| crystal | symmetry | case | functional | remark | result | measured |
|---|---|---|---|---|---|---|
| Ba2CaTe3 | P-3m1 | F on Te's site, site 2d at 1/3 2/3 0.86 | r2SCAN+rVV10 with HSE06 band edges | - | donor level (+/0) above E_v 2.14 eV; donor level (+/0) below E_c 0.04 eV | - |
| ordered Cd0.8Mg0.2Te | R3m | - | PET-MAD-S 1.6+D3(BJ) (machine-learned potential) | - | bulk elastic modulus 39 GPa | - |
| Hf3AlCN | P-3m1 | - | r²SCAN | - | per-atom electron population of the occupied N(2p) states 4.1; centre of gravity of the occupied N 2p states with respect to the Fermi energy -5.64 eV | - |
| intermetallic ScHf5Zr2 | Fmm2 | - | r²SCAN | - | per-atom electron population of the occupied Sc(3d) states 1.8; centre of gravity of the occupied Sc 3d states with respect to the Fermi energy -1.34 eV; per-atom electron population of the occupied Hf(5d) states 3.0; centre of gravity of the occupied Hf 5d states with respect to the Fermi energy -1.53 eV; per-atom electron population of the occupied Zr(4d) states 3.1; centre of gravity of the occupied Zr 4d states with respect to the Fermi energy -1.56 eV | - |
| intermetallic Mg6InSn | P-6m2 | - | r²SCAN | - | shear modulus of elasticity 17.0 GPa; Young's modulus 45.5 GPa; lateral contraction ratio ν 0.34; D_calc 3.55 g/cm^3; bulk modulus B 46.1 GPa; elastic anisotropy (universal index) 0.25 | - |
| intermetallic NiRu2PtAl4 | R-3m | - | r²SCAN | - | calculated band-gap energy 0.00 eV | - |
| CaTaNbO6 (calcium tantalum niobium oxide) | P-31c | - | r2SCAN shifted to the HSE06 gap | - | n_∞ 2.03; ε_∞ 4.12; n at 589 nm 2.08; Δn(λ → ∞) 0.155; 589 nm birefringence 0.169; V_d 31 | - |
| La2Ag2O2TeSe | P4mm | vacant oxygen site (Va(O)) | DD-RSH-CAM | further charges may be stable | double donor level (2+/+) above E_v 0.94 eV; double donor level (2+/+) below E_c 1.42 eV; donor level (+/0) above E_v 1.89 eV; donor level (+/0) below E_c 0.48 eV | - |
| rhombohedral SbI3 | R-3 | - | r2SCAN shifted to the HSE06 gap+SOC | - | n(E ⊥ c) at 589 nm 3.68; refractive index along the c axis at 589 nm 3.30 | refractive index 2.78 (at 671 nm, in the basal plane), refractive index 2.36 (at 671 nm, along c) |
| C14H20N2NaO2P | Cc | - | r2SCAN+rVV10 | - | V_zz(Na) 1.40 ×10²¹ V/m²; quadrupole asymmetry parameter for sodium 0.16; Na NQCC (absolute value) 3.53 MHz; frequency of the uppermost Na NQR line 1.77 MHz; V_zz(P) -12.0 ×10²¹ V/m²; quadrupole asymmetry parameter for phosphorus 0.23 | - |
| scandium niobate (ScNbO4) | Pnc2 | - | r2SCAN shifted to the HSE06 gap | - | refractive index at 589 nm for light polarized along a 2.28; refractive index at 589 nm for light polarized along b 2.26; refractive index along the c axis at 589 nm 2.13 | - |
| ScAuGe (scandium gold germanide) | P-6m2 | - | r²SCAN | - | imaginary part of the interband dielectric function at 0.5 eV 7.0; imaginary part of the interband dielectric function at 0.75 eV 11; imaginary part of the interband dielectric function at 1 eV 20; imaginary part of the interband dielectric function at 1.25 eV 26; imaginary part of the interband dielectric function at 1.5 eV 38; imaginary part of the interband dielectric function at 2 eV 18 | - |
| Cu2ZnSiS4 | Pmn21 | - | HSE | - | calculated band-gap energy 2.67 eV | optical gap 3.25 eV (orthorhombic wurtz-stannite, optical band edge) |
| MgBeS2 | Cm | holes | HSE06+SOC | - | Seebeck coefficient α for a doping density of 1e+18/cm³ at 600 K 665 uV/K; Seebeck coefficient α for a doping density of 1e+19/cm³ at 600 K 467 uV/K; Seebeck coefficient α for a doping density of 1e+20/cm³ at 600 K 275 uV/K; Seebeck coefficient α for a doping density of 1e+21/cm³ at 600 K 121 uV/K | - |
| intermetallic Er3Al2 | P42/mnm | - | r²SCAN | - | root-mean-square displacement of Er along one axis at 0 K 0.037 Å; root-mean-square displacement of Al along one axis at 0 K 0.055 Å | - |
| Ba2AlS4 (barium aluminum sulfide) | P-1 | (010) surface, top layer Ba, then Ba and 3 S, from the bulk band edges | HSE | - | VBM depth below vacuum 4.89 eV | - |